orthorhombic Ag6Au5Sn (space group Immm, no. 71), Mössbauer hyperfine parameters of 119Sn by r²SCAN -> Sn Mössbauer isomer shift with respect to CaSnO3 or SnO2 2.12 mm/s, quadrupolar splitting for Sn 0.15 mm/s